Computed values

Formula & Symmetry & Case & Method & Remark & Result \\
\hline
RbLuF4 & P21/m & - & DFT (r2SCAN) & - & formation energy from the elements -3.94 eV/atom \\
film of rhombohedral Al$_2$O$_3$ (01$\bar{1}$2) on tetragonal CuInSe$_2$ (101) & - & - & r2SCAN+rVV10 with HSE06 band edges & - & valence band offset ΔE$_v$ (positive if lower in CuInSe$_2$) -3.58 eV; conduction band offset ΔE$_c$ (positive if lower in CuInSe$_2$) 3.87 eV \\
ScCuGe & No. 189 & - & DFT (r2SCAN) & - & bulk resistivity at room temperature 39.0 μΩ-cm \\
film of tetragonal TaNi$_2$ (001) on cubic CaO (100) & - & - & r2SCAN+rVV10 & - & closest atomic contact across the interface 2.03 Å; interfacial dipole shift 3.61 eV \\
Co$_2$NpCl$_8$ & No. 15 & - & r2SCAN+U+rVV10 & - & electric field gradient V$_{zz}$ at Co 8.34 ×10²¹ V/m²; quadrupole asymmetry parameter for cobalt 0.60; magnitude of the Co quadrupole coupling constant 84.7 MHz; highest-frequency Co NQR line 17.5 MHz \\
Sn(AsO$_4$)F & No. 62 & - & DFT (r2SCAN) & - & r2SCAN band gap without spin-orbit coupling 3.00 eV \\
Ca$_2$AuIn$_3$ & No. 25 & - & DFT (r2SCAN) & - & C$_{44}$ 37.4 GPa; C$_{55}$ 24.0 GPa; C$_{66}$ 27.2 GPa \\
Sc$_4$Co$_3$Zn & No. 123 & aluminum replacing zinc ($\mathrm{Al_{Zn}}$), substituted fraction x = 1/4 & SOGGA & doubtful & net spin magnetization integrated over the cell 2.948 Bohr magnetons \\